Within r²SCAN+U shifted to the HSE06 gap, CrAsO4 (Imma) is found to have a refractive index at long wavelengths of 1.84, an electronic permittivity of 3.39, a refractive index at 589 nm of 1.87, a birefringence at long wavelengths of 0.093, a birefringence at 589 nm of 0.097 and a Abbe number of 37. Rb3OI (P63/mmc) was studied in r²SCAN+rVV10 shifted to the HSE06 gap, where its refractive index at long wavelengths equals 1.75, its electronic permittivity equals 3.06, its refractive index at 589 nm equals 1.84, its birefringence at long wavelengths equals 0.009, its birefringence at 589 nm equals 0.001 and its onset of direct absorption at 1 per μm equals 1.96 eV.